I3Zr [Pnnm] / r2SCAN+D4 / total magnetic moment per atom: 0.00 Bohr magnetons per atom
CuRu2Ti [P4/mmm] / PET-OMat-S (machine-learned potential) / softest optical mode frequency at q = 0 (negative if unstable): 78.48 cm^-1